First-principles data

| formula | space group | functional | result |
|---|---|---|---|
| Y2ZnSe4 | Fd-3m | DFT (r2SCAN) | unit cell volume (56 atoms) 1506 Å³ |
| Sr2Cu2In | Immm, #71 | DFT (r2SCAN) | unit cell volume (Z = 2) 255.2 Å³ |
| WMn2Ga | Fm-3m, #225 | DFT (PBEsol) | unit cell volume (Z = 4) 198.6 Å³ |
| Cd6InSb4I3 | R3, #146 | r2SCAN+rVV10 | unit cell volume (hexagonal axes, 42 atoms) 1534 Å³ |
| WSeS | C2/m, #12 | PBE+D3(BJ) | unit cell volume (24 atoms) 449.3 Å³; volume per atom 18.72 Å³ |
| BiCdSiS4 | P4/nnc, #126 | DFT (r2SCAN) | unit cell volume 743.7 Å³; number of atoms in the cell 28 |
| AlAsO4 | I-4, #82 | PET-OMat-S+D3(BJ) (machine-learned potential) | unit cell volume (Z = 2) 193.2 Å³; volume per atom 16.10 Å³ |
| CaC2-type BaO2 | - | DFT (PBE) | unit cell volume 101.7 Å³; number of formula units Z 2 |
| NbNi2Zn3 | P4/mmm | PET-OMat-S (machine-learned potential) | unit cell volume 80.55 Å³; number of atoms in the cell 6; volume per atom 13.43 Å³ |
| Cu2In2SnSb | P-4m2, #115 | MACE-MPA-0 (machine-learned potential) | unit cell volume (Z = 1) 137.4 Å³; volume per atom 22.91 Å³ |
| Ti3Cr2C2N3 | I4mm, #107 | PET-OMat-S (machine-learned potential) | unit cell volume (20 atoms) 189.2 Å³ |
| BaAg2SiSe3S | Cm | DFT (r2SCAN) | unit cell volume 407.8 Å³; number of formula units Z 2; volume per atom 25.49 Å³ |
| Zn3SSe2 | P31m, #157 | DFT (r2SCAN) | unit cell volume 259.9 Å³; number of formula units Z 2; volume per atom 21.66 Å³ |
| H2TaNbO6 | R3, #146 | DFT (PBE) | unit cell volume (hexagonal axes) 276.2 Å³; number of formula units Z 3; volume per atom 9.208 Å³ |
| Sr2Br2ClI | P3m1, #156 | PET-OMAD-S (machine-learned potential) | unit cell volume (6 atoms) 272.3 Å³; volume per atom 45.38 Å³ |
| Mg10Ni5Sc4O21 | C2/m, #12 | hybrid DFT (HSE06) | unit cell volume (80 atoms) 800.8 Å³; volume per atom 10.01 Å³ |
| MnS2 | Pa-3, #205 | DFT (PBEsol) | unit cell volume 161.7 Å³; number of atoms in the cell 12 |
| Pb5S3SeTe | R3m, #160 | DFT (r2SCAN) | unit cell volume (hexagonal axes) 861.9 Å³; number of formula units Z 3 |
| Y3GaO6 | R3, #146 | PET-OMAD-S (machine-learned potential) | unit cell volume (hexagonal axes, Z = 3) 388.4 Å³ |
| SnCdS2 | P4/mmm | vdW-DF-C09 | unit cell volume 87.46 Å³; number of formula units Z 1 |
| WC-type RuB | - | BLYP | unit cell volume 21.46 Å³; number of atoms in the cell 2 |
| MgY2F8 | C2/m, #12 | r2SCAN+D3(BJ)-ATM | unit cell volume 282.1 Å³; number of formula units Z 2 |
| wurtzite InP | P6_3mc, #186 | DFT (PBEsol) | unit cell volume 101.5 Å³; number of formula units Z 2 |
| Hf4TeS | Amm2, #38 | PET-OMat-S (machine-learned potential) | unit cell volume 257.8 Å³; number of formula units Z 2 |